{"compound": "SrMgSn(PO4)2", "space_group": "P-1", "system": "119Sn Mössbauer spectrum", "method": "r2SCAN", "isomer shift against CaSnO3 or SnO2 (Sn) [mm/s]": 3.14, "quadrupole splitting (Sn) [mm/s]": 2.09, "field gradient Vzz (Sn) [×10²¹ V/m²]": -25.1, "field gradient's asymmetry (Sn)": 0.18}
{"compound": "KSi₂N₃", "space_group": "Cmc2₁", "method": "r2SCAN", "energy above hull [meV/atom]": 21, "cohesive energy [eV/atom]": 5.21, "density [g/cm³]": 3.40}
{"compound": "RbPaN₂", "space_group": "R3̄m", "method": "r2SCAN", "nearest neighbours (Pa–N) [Å]": 2.32, "nearest neighbours (Rb–N) [Å]": 3.13}
{"compound": "Ti₂Ru₃IrAl₂", "space_group": "I4̄m2", "method": "PBEsol", "lowest optical phonon at the zone centre (negative if imaginary) [cm⁻¹]": 141.9, "resistivity from phonons at 300 K (in the basal plane) [μΩ cm]": 18.55, "resistivity from phonons at 300 K (along c) [μΩ cm]": 12.53, "electron-phonon coupling constant λ": 0.238, "electrons' mean free path at 300 K [nm]": 9.678}
{"compound": "BaSr₂Sc₆Zr₆Sb₆S₃", "space_group": "Immm", "method": "r2SCAN", "shear modulus [GPa]": 37, "Young's modulus [GPa]": 96}
{"compound": "InAlS2", "space_group": "C2/m", "method": "r²SCAN+rVV10", "remark": "without LO-TO splitting", "highest zone-center phonon [cm⁻¹]": 538}
{"compound": "GaAl₂N₂P", "space_group": "Cm", "system": "under biaxial strain of +2.4% in the (100) plane", "method": "r2SCAN", "energy relative to the unstrained cell [meV/atom]": 14.34, "mean in-plane stress, positive in tension [GPa]": 7.016}
{"compound": "Mn₂VF₈", "space_group": "I4̄2m", "method": "r²SCAN+U", "magnetisation [T]": 1.04}
{"compound": "RbPTeSe₃", "space_group": "C2/m", "method": "r²SCAN+rVV10", "volume [Å³ per atom]": 29}
{"compound": "Y₄Ag₃Au₂", "space_group": "P3̄m1", "method": "r2SCAN", "interband ε2 (3 eV)": 6.7, "interband ε2 (5 eV)": 5.8}
{"compound": "CuFe2V3O12", "space_group": "P-1", "method": "r²SCAN+U", "elastic constant (C45) [GPa]": -1.6, "elastic constant (C46) [GPa]": -3.5, "elastic constant (C56) [GPa]": 4.2}
{"compound": "C14H26CuO20S2", "space_group": "P-1", "method": "r²SCAN+rVV10", "magnetic moment [μB per atom]": 0.0}
{"compound": "ThOSe", "space_group": "P4/nmm", "method": "r²SCAN+rVV10", "cohesive energy [eV per atom]": 7.24}
{"compound": "MoPt₁₂Cu₃", "space_group": "P4/mmm", "method": "r2SCAN", "formation energy [eV per atom]": -0.2}
{"compound": "(0 0 1)-oriented Cs₂BaNb₂O₇ surface", "space_group": "C2/m", "method": "r2SCAN", "surface ionization energy [eV]": 3.3}
{"compound": "AlGa₂P₂Sb", "space_group": "Cm", "system": "under biaxial strain of -2% in the (100) plane", "method": "r2SCAN", "lowest optical phonon at the zone centre (negative if imaginary) [cm⁻¹]": 76.98}
{"compound": "La₇Ag", "space_group": "Fm3̄m", "method": "r2SCAN", "mean Bader charge (La) [e]": 0.21, "mean Bader charge (Ag) [e]": -1.45}
{"compound": "Rb₃IO₅", "space_group": "Cmcm", "method": "r2SCAN", "remark": "elastically unstable", "density [g/cm³]": 4.40}
{"compound": "Sc2RuSnC", "space_group": "P4/mmm", "method": "r2SCAN", "quadrupole coupling size (Ru) [MHz]": 185, "highest NQR line (Ru) [MHz]": 55.4, "field gradient Vzz (Sn) [×10²¹ V/m²]": -15.0, "field gradient's asymmetry (Sn)": 0.00, "field gradient Vzz (C) [×10²¹ V/m²]": -1.86, "field gradient's asymmetry (C)": 0.00}
{"compound": "SeO₂", "space_group": "Pmc2₁", "system": "under biaxial strain of -1% in the (010) plane", "method": "GAM", "electron effective mass [electron masses]": 1.36}
{"compound": "Ca₅Y₃Mn₃Ti₅O₂₄", "space_group": "P1", "method": "r²SCAN+U", "nearest neighbours (Ti–O) [Å]": 1.87, "nearest neighbours (Mn–O) [Å]": 1.88, "nearest neighbours (Y–O) [Å]": 2.26, "nearest neighbours (Ca–O) [Å]": 2.29}
{"compound": "Au₄Al", "space_group": "P2₁3", "method": "r2SCAN", "plasma frequency [eV]": 3.67, "rms Fermi velocity [×10⁵ m/s]": 5.33, "resistivity times mean free path [×10⁻¹⁶ Ω m²]": 21.6}
{"compound": "In₃GaP₃Sb", "space_group": "Amm2", "method": "SOGGA11", "shear modulus (Hill average) [GPa]": 20.41, "Young's modulus (Hill average) [GPa]": 55.00, "Poisson's ratio (Hill average)": 0.348, "Vickers hardness (empirical estimate) [GPa]": 3.081, "longitudinal speed of sound in a polycrystal [km/s]": 4.245, "transverse speed of sound in a polycrystal [km/s]": 2.051}
{"compound": "AgScS₂", "space_group": "P3̄m1", "system": "V_S center", "method": "r²SCAN with HSE06 band edges", "remark": "further charges may be stable", "zero phonon line (hole capture at charge +1) [eV]": 1.03, "relaxation energy (hole capture at charge +1) [eV]": 0.62, "mean phonon energy (hole capture at charge +1) [meV]": 17, "lower bound on the Huang Rhys factor (hole capture at charge +1)": 36.9, "classical barrier to nonradiative capture (hole capture at charge +1) [eV]": 0.07}
{"compound": "In₆SnCl₈", "space_group": "R3̄", "method": "r²SCAN+rVV10", "volume [Å³ per atom]": 31}
{"compound": "MnNi2", "space_group": "Cmmm", "method": "r2SCAN", "remark": "the magnetic order is undecided", "largest atomic moment [μB]": 3.55, "magnetisation [T]": 1.65, "size of the spin polarisation at Fermi level [%]": 47, "lead of parallel spins over the best other order [meV per magnetic atom]": 3}
{"compound": "Cu2ZnSnSe3S", "space_group": "P1", "method": "r2SCAN", "gap slope with pressure [meV/GPa]": 36.7, "calculated gap slope with log volume [eV]": -2.46, "calculated least direct gap slope with log volume [eV]": -2.46, "hydrostatic bulk modulus [GPa]": 67.0}
{"compound": "(0 1 0)-oriented CoAsS surface", "space_group": "Pmn2₁", "system": "18.1 Å slab", "expt.": "bulk CoAsS (cobaltite, Pca21): band gap = 0.6 eV (298 K)", "method": "r2SCAN", "calculated band gap [eV]": 0.0}
{"compound": "FeGa₂GeO₆", "space_group": "C2/c", "method": "HSE06", "calculated least direct gap [eV]": 1.38}
{"compound": "HfAuZn", "space_group": "P63/mmc", "method": "r2SCAN", "plasma frequency [eV]": 5.64, "rms Fermi velocity [×10⁵ m/s]": 6.39, "resistivity times mean free path [×10⁻¹⁶ Ω m²]": 10.4, "lowest plasma frequency [eV]": 4.00, "highest plasma frequency [eV]": 7.96, "resistivity times mean free path along best axis [×10⁻¹⁶ Ω m²]": 5.34}
{"compound": "Cs₂VO₄H", "space_group": "Cmc2₁", "method": "HSE06", "calculated band gap [eV]": 5.2}
{"compound": "KPtF6", "space_group": "R-3", "method": "r2SCAN", "volume [Å³ per atom]": 14}